Simulation summary

## Ta2NbGe6 [C222]
DFT (PBEsol) results
resistivity ρ at 300 K: 45 μΩ-cm

## MoNi2Ga [#123]
BLYP results
cell volume per atom: 13 Å³ per atom